With r²SCAN, we obtain for orthorhombic WNiPt [Imm2] a states at the Fermi level per eV per atom of its element (W 5d) of 0.73, a states at the Fermi level per eV per atom of its element (Ni 3d) of 0.45 and a states at the Fermi level per eV per atom of its element (Pt 5d) of 0.26.
Calculations on tetragonal TiMn₂Al₅ [I4/mmm] with r²SCAN yield an electrons per atom (filled shells, Ti 3d) of 3.2, a band centre from the Fermi level (filled shells, Ti 3d) of -1.77 eV, an electrons per atom (filled shells, Mn 3d) of 5.9, a band centre from the Fermi level (filled shells, Mn 3d) of -2.37 eV, an electrons per atom (filled shells, Al 3p) of 2.3 and a band centre from the Fermi level (filled shells, Al 3p) of -3.86 eV.
Calculations on Ni₃In₂S₂ shandite with r²SCAN yield a permittivity at 633 nm (ε1) of 5.2 and a permittivity at 633 nm (ε2) of 12.
Calculations on CaC2O2N2 [R3c] with r²SCAN yield a calculated non-polar reference's band gap of 4.67 eV.